First-principles data

formula; symmetry; system; expt.; theory; remark; result
LaPd2GaSb; No. 129; random substitutional alloy; -; r²SCAN; -; average volume per atom 21.3 Å³/atom
Dy3Cu3Sb4; I-43d; -; -; r²SCAN; -; electron effective mass 0.27 mₑ
WNi2Ru; No. 123; -; -; r²SCAN; -; "bare plasma frequency ωpl 4.27 eV; RMS Fermi velocity 3.67 ×10⁵ m/s; λ × ρ0 11.6 ×10⁻¹⁶ Ω m²; lowest Drude plasma frequency 4.17 eV; maximum plasma frequency 4.47 eV; ρ × λ (best axis) 11.2 ×10⁻¹⁶ Ω m²"
clinopyroxene zinc metasilicate; -; missing O atom, at (0.12, 0.09, 0.64), Wyckoff 8f, defect E_form minimized over allowed chemical potentials; -; r2SCAN with HSE06 band edges; "further charges may be stable; From another starting structure this defect rearranged the whole cell, so a lower form exists, its energies are upper limits, and its levels may be wrong"; "defect formation energy of the +2 charge state for EF at the valence band edge -4.35 eV; defect formation energy of the +1 charge state for EF at the valence band edge -0.53 eV; defect formation energy of the 0 charge state for EF at the valence band edge 1.92 eV"
CaGaSn; No. 194; -; -; PBEsol with spin–orbit coupling; -; "temperature coefficient of resistivity at 300 K 0.35 % per K; electrical resistivity at 77 K 7.6 uOhm cm; electrical resistivity ρ at 300 K of a 8 nm wire oriented along the most favourable of the three axes 93 uOhm cm; current-weighted average electron MFP ⟨ℓ⟩ at 300 K 16 nm; Drude scattering time τ at 300 K 29 fs; κe (Wiedemann–Franz, 300 K) 17 W/m·K"
L1₂-ordered Pt3Ag; -; -; -; r²SCAN; -; ΔEf 0.00 eV atom⁻¹
Sb2TeS5; No. 63; -; -; r2SCAN+rVV10; -; "mean net atomic charge of Sb from Bader analysis 1.32 e; mean net atomic charge of Te from Bader analysis 1.24 e; mean net atomic charge of S from Bader analysis -0.78 e"
Na3Cr2ZrTe6; No. 12; -; -; r2SCAN+rVV10; -; "number of electrons in occupied 3d states per Cr atom 4.8; barycentre of the filled part of the Cr 3d band referenced to the Fermi energy -2.56 eV; number of electrons in occupied 4d states per Zr atom 2.7; number of electrons in occupied 5s states per Te atom 1.8; barycentre of the filled part of the Te 5s band referenced to the Fermi energy -11.60 eV; number of electrons in occupied 5p states per Te atom 4.8"
Au3Ni4; No. 12; -; -; PBEsol+DMFT; -; "largest screened d-shell local moment in the paramagnetic phase 0.437 Bohr magnetons; instantaneous d-shell moment (maximum over sites) 1.026 Bohr magnetons; quasiparticle mass renormalisation 2.911"
InCl (indium monochloride); No. 225; -; InCl (P213): formation enthalpy -186.3 kJ/mol (298 K); r²SCAN; -; ΔEf -0.90 eV atom⁻¹
Sr2TiTaO6; No. 14; -; -; r2SCAN+U; -; ΔEf -3.41 eV atom⁻¹
Au3As; No. 221; -; -; PET-OMAD-S (machine-learned potential); -; ΔEf 0.58 eV atom⁻¹
film of TbMg(110) on TaSi2(10-10); -; -; -; r2SCAN+rVV10; -; "ideal work of separation 3.25 J m⁻²; minimum distance across the interface d_min 2.63 angstrom; contact potential Vc -0.84 eV"
CsInBr3; Imm2; -4.5% biaxial strain in the (001) plane; -; r²SCAN; -; "minimum optical phonon frequency ω_min at the Γ point (imaginary modes negative) 17.82 cm-1; orientationally averaged electronic relative permittivity εr,∞ 2.955; static refractive index n(0) averaged over directions 1.719"
Sc2NiAgC; No. 123; -; -; r²SCAN; -; ΔEf -0.42 eV atom⁻¹
NdFe2Ge2; No. 139; -; -; r²SCAN; -; "μ_Fe (excl. 4f moments) 2.82 Bohr magnetons; μ_Ge (excl. 4f moments) -0.06 Bohr magnetons"
CaAgF5; No. 2; -; -; r²SCAN; -; average volume per atom 16.2 Å³/atom
Ni2B (dinickel boride); No. 140; -; formation enthalpy -63.8 kJ/mol, or -0.22 eV/atom (tetragonal, 298 K); PBE0; -; ΔEf -0.20 eV atom⁻¹
(22-1) Ra3SnSi3Se surface; No. 12; -; -; r2SCAN+rVV10; -; E_vac − E_VBM 3.16 eV
BaSI; No. 71; -; -; PET-MAD-S 1.6 (machine-learned potential); without LO-TO splitting; highest optical phonon frequency at Γ 493 cm-1
Rb3KHg2F9; P-3m1; -; -; r²SCAN; -; "EFG tensor eigenvalue Vzz for K -1.49 ×10²¹ V/m²; electric field gradient asymmetry η at the potassium nucleus 0.00; abs(CQ) for K 2.17 MHz; highest NQR transition frequency for K 1.09 MHz"
Na2EuSiO4; No. 121; -; -; r²SCAN; -; "E above hull 63 meV per atom; cohesive energy per atom 5.18 eV atom⁻¹; ρ 4.64 g/cm³"
Rb3TaTe4; No. 217; (001)-plane biaxial strain: +1.2%; -; HSE; -; "calculated Eg (direct) 2.094 eV; direction-averaged hole mass mh (harmonic mean) 0.895 mₑ; strain-induced change in total energy 1.524 meV per atom; average in-plane stress (tensile positive) 0.311 GPa"
Y3Ni6Ga2; No. 229; -; -; anisotropic Eliashberg theory in r2SCAN; -; Tc (anisotropic Eliashberg, r2SCAN) 0.4 K